First-principles data

NaCaAu2Sb2 (P3m1, trigonal) by r2SCAN+rVV10 => theoretical density 8.34 g cm⁻³, cohesive energy (E_coh) 3.40 eV atom⁻¹, electronic DOS g(EF) 0.30 per eV per atom